Calculated properties

KHgF3 [P4/mmm] by r2SCAN → ΔE_f -2.2 eV per atom